DFT results

Ti2Sn (space group P63/mmc) by SevenNet-0 (machine-learned potential) => single-crystal elastic constant C44 14.78 GPa, Poisson's ratio (Hill) 0.412, polycrystalline P-wave velocity 4.665 km s⁻¹, transverse elastic wave velocity in the polycrystal 1.804 km s⁻¹, Debye temperature derived from elastic moduli 230.1 K
Ca2LiPt4Ge3 (space group P-4m2) by MACE-MPA-0 (machine-learned potential) => single-crystal elastic constant C44 26.10 GPa, Poisson's ratio (Hill) 0.401, polycrystalline P-wave velocity 3.452 km s⁻¹, transverse elastic wave velocity in the polycrystal 1.401 km s⁻¹, Debye temperature derived from elastic moduli 177.8 K
CsNaZn₂P₂ (space group P3̄m1, no. 164) by PET-OMat-S (machine-learned potential) => single-crystal elastic constant C44 15.58 GPa, Poisson's ratio (Hill) 0.226, polycrystalline P-wave velocity 4.357 km s⁻¹, transverse elastic wave velocity in the polycrystal 2.594 km s⁻¹, Debye temperature derived from elastic moduli 293.8 K
Cs₄KCuO₂Te (space group P4/mmm, no. 123), cell parameters taken from Cs₄KCuO₂Se by SevenNet-l3i5 (machine-learned potential) => single-crystal elastic constant C44 4.38 GPa, Poisson's ratio (Hill) 0.341, polycrystalline P-wave velocity 2.670 km s⁻¹, transverse elastic wave velocity in the polycrystal 1.312 km s⁻¹, Debye temperature derived from elastic moduli 133.3 K